DFT results

1. cubic Co4Cu3O12Tl (Im-3): r2SCAN+U total spin moment 0.00 μB/formula unit
2. PrZn3MnN4 (C2/m): r2SCAN (remark: 4f moments left out) total spin moment 0.00 μB/formula unit
3. KVS2 (I-42d): r2SCAN total spin moment 2.0 μB/formula unit
4. cubic AuIn12La4 (Im-3m): r2SCAN total spin moment 0.00 μB/formula unit
5. tetragonal Hf4Ir3Mo (I4/mmm): r2SCAN total spin moment 0.00 μB/formula unit
6. rhombohedral MnS2 (R-3m): rVV10 (remark: other calculations of this phase find no net moment) total spin moment 2.96 μB/formula unit
7. tetragonal FeHgPd6 (P4/mmm): PBEsol (remark: another spin order may be lower) total spin moment 4.26 μB/formula unit
8. orthorhombic FeTe4V (Pmn2_1): r2SCAN+rVV10 total spin moment 0.82 μB/formula unit
9. rhombohedral BiFeO3 (R3c): HSE06 total spin moment 0.00 μB/formula unit
10. CaSiO2 (P21): r2SCAN total spin moment 0.00 μB/formula unit
11. tetragonal Cs8O (I4/m): r2SCAN total spin moment 0.00 μB/formula unit
12. orthorhombic KP (P2_12_12_1): r2SCAN+rVV10 total spin moment 0.00 μB/formula unit